Na$_{5}$As$_{2}$H (I4$_{1}$md) / r2SCAN / unit-cell volume 703.4 Å³ / number of formula units Z 4
Pd$_{2}$Te$_{3}$ (R-3c) / r2SCAN+rVV10 / conventional cell volume (hexagonal axes, 30 atoms) 736.8 Å³
SrAs$_{2}$O$_{6}$ (P-31m) / PBEsol / unit cell volume 112.2 Å³ / number of atoms in the cell 9
AlGe (Cmc2$_{1}$) / LDA / cell volume V 166.1 Å³ / number of formula units Z 4
Ni$_{2}$ZrO$_{5}$ (P1) / r2SCAN+U / volume of the conventional unit cell (Z = 2) 169.3 Å³
Ru$_{2}$Pt (C2/c) / PET-OMat-S (machine-learned potential) / unit cell volume 172.4 Å³ / number of formula units Z 4
SnSSe (R3m) / r2SCAN+D3(BJ) (remark: doubtful: it relaxed to a cell whose proportions differ from the given one's by over 8%) / unit cell volume (hexagonal axes) 428.8 Å³ / number of formula units Z 6
GaAlSb$_{2}$ (P3m1) / PBE+D3(BJ) / unit cell volume 116.8 Å³ / number of formula units Z 1
Ba2ZrSnS6 (Pmn21) / r2SCAN / unit cell volume (20 atoms) 520.3 Å³ / volume per atom 26.02 Å³
RaHfS$_{3}$ (P6$_{3}$/mmc) / r2SCAN+rVV10 / cell volume 257.9 Å³ / number of atoms in the cell 10
CuAgIn$_{2}$S$_{4}$ (I-4) / revPBE0 / unit-cell volume (Z = 2) 375.6 Å³
Ni$_{7}$Ir (P4/mmm) / r2SCAN (remark: doubtful) / conventional cell volume 89.68 Å³ / number of atoms in the cell 8
Rh$_{2}$CuTl$_{2}$Sn (Cmmm) / r2SCAN / conventional cell volume 238.8 Å³ / number of formula units Z 2
MoSi (Pm-3m) / TM / unit-cell volume 27.71 Å³ / number of formula units Z 1
ZrSi (Cmmm) / PBEsol / unit cell volume 70.97 Å³ / number of atoms in the cell 4
Sr$_{16}$Hf$_{15}$TeO$_{48}$ (P1) / r2SCAN0 / volume of the conventional unit cell 1086 Å³ / number of atoms in the cell 80 / volume per atom 13.58 Å³
AgGaSeS (Pc) / HSE06 / unit cell volume (Z = 4) 375.5 Å³
WTi3C4 (P-6m2) / r2SCAN / conventional cell volume 85.74 Å³ / number of atoms in the cell 8
antifluorite Li$_{2}$Te / SCAN / conventional cell volume (Z = 4) 276.7 Å³
Mn2CuZn (P4/mmm) / PBEsol / unit-cell volume (Z = 1) 50.24 Å³ / volume per atom 12.56 Å³
Sn$_{6}$S$_{3}$TeSe$_{2}$ (Cm) / HSE06 / volume of the unit cell (Z = 2) 672.6 Å³
ferroelectric SrBi$_{2}$Nb$_{2}$O$_{9}$ / HSE06 / volume of the conventional unit cell (Z = 4) 785.7 Å³
hexagonal close-packed Li / PET-MAD-S 1.6 (machine-learned potential) / unit cell volume 42.22 Å³ / number of atoms in the cell 2
Sc$_{2}$Ni$_{3}$Ge$_{4}$ (Cmce) / r2SCAN / unit cell volume (36 atoms) 528.1 Å³